At the r2SCAN+U+rVV10 level, dittmarite-type NH4CoPO4·H2O shows a magnitude of the Co quadrupole coupling constant of 103 MHz, a highest ν_NQR(Co) of 21.7 MHz, an electric field gradient Vzz at P of -1.68 ×10²¹ V/m² and a P-site field-gradient asymmetry parameter of 0.83.
According to DFT (r2SCAN), Ca2Pt5Si3 [Ibam] has an ε′(633 nm) of -4.6 and an imaginary dielectric function ε2(633 nm) of 17.
At the DFT (r2SCAN) level, ScIrH3 [Cmcm] shows a reflectance (λ = 450 nm) of 43 %, a reflectance (λ = 550 nm) of 34 %, a reflectance (λ = 633 nm) of 40 % and a reflectance (λ = 650 nm) of 41 %.
At the DFT (r2SCAN) level, Ca6N3HCl2 [P-3m1] shows an E_above_hull of 2 meV atom⁻¹, a cohesive energy of 4.18 eV/atom and a theoretical density of 2.73 g/cm³.